Calculated properties

[r2SCAN] Cu1 O6 Pt1 Ta1 (P42nm): electron mass (in the ab plane) = 7.6 m_e, electron mass (along c) = 4.3 m_e
[r2SCAN+rVV10] CmHAt2 (P63/mmc): electron mass (in the ab plane) = 42 m_e, electron mass (along c) = 46 m_e
[r2SCAN+rVV10] Ga2 Se4 Sr1 (I422): electron mass (in the ab plane) = 0.37 m_e, electron mass (along c) = 0.30 m_e
[r2SCAN+U] O4 Si1 V2 (Pnma): electron mass (along c) = 0.50 m_e, electron mass (along b) = 0.51 m_e, electron mass (along a) = 0.52 m_e